According to r²SCAN+rVV10, C$_{22}$H$_{12}$S$_4$ in P$\bar{1}$ has a volume of the conventional unit cell (76 atoms) of 813.2 Å³.
According to SevenNet-0 (machine-learned potential), SnZn2O3 in I4/mmm has a volume of the conventional unit cell (Z = 2) of 152.2 Å³ and a volume per atom of 12.69 Å³.
At the SCAN+rVV10 level, In$_3$GaAl$_2$N$_6$ in P3m1 shows a volume of the conventional unit cell (12 atoms) of 156.2 Å³ and a volume per atom of 13.02 Å³.
According to r²SCAN+U, La$_2$FeVO$_6$ in P2$_1$/c has a volume of the conventional unit cell of 244.0 Å³ and a number of atoms in the cell of 20.
According to r²SCAN, In$_2$Zr$_8$N$_9$ in P$\bar{6}$m2 has a volume of the conventional unit cell of 261.6 Å³, a number of atoms in the cell of 19 and a volume per atom of 13.77 Å³.
At the r²SCAN+rVV10 level, Sn3ZnO4 in Amm2 shows a volume of the conventional unit cell of 272.9 Å³, a number of atoms in the cell of 16 and a volume per atom of 17.06 Å³.
According to r²SCAN, La2GaAl in P4/mmm has a volume of the conventional unit cell of 109.1 Å³, a number of formula units Z of 1 and a volume per atom of 27.28 Å³.
At the r²SCAN level, PbLu$_2$TiO$_6$ in P2$_1$/m shows a volume of the conventional unit cell (Z = 2) of 278.2 Å³.
According to r²SCAN, CsCl-type nickel monoaluminide has a volume of the conventional unit cell (Z = 1) of 23.55 Å³ and a volume per atom of 11.77 Å³.
At the GGA-PBE level, GaAlAs2 in P3m1 shows a volume of the conventional unit cell of 190.2 Å³ and a number of atoms in the cell of 8.
At the GGA-PBEsol level, Mg$_4$AsPN$_6$ in Cm shows a volume of the conventional unit cell of 274.5 Å³, a number of atoms in the cell of 24 and a volume per atom of 11.44 Å³.
At the HSEsol level, OsO$_2$ (osmium dioxide) in P4$_2$/mnm shows a volume of the conventional unit cell of 62.94 Å³ and a number of formula units Z of 2.
According to PET-MAD-S 1.6 (machine-learned potential), Pd in Fm-3m has a volume of the conventional unit cell (4 atoms) of 59.56 Å³ and a volume per atom of 14.89 Å³.
At the r²SCAN level, PtGa in P6$_3$/mmc shows a volume of the conventional unit cell (4 atoms) of 67.48 Å³ and a volume per atom of 16.87 Å³.
At the GGA-PBE level, Ta$_3$S$_2$ in Aem2 shows a volume of the conventional unit cell (Z = 8) of 739.0 Å³ and a volume per atom of 18.48 Å³.
At the HSE level, LiIn$_5$ in P4/mmm (remark: doubtful: it relaxed to a cell whose proportions differ from the given one's by over 8%) shows a volume of the conventional unit cell (Z = 1) of 147.7 Å³ and a volume per atom of 24.61 Å³.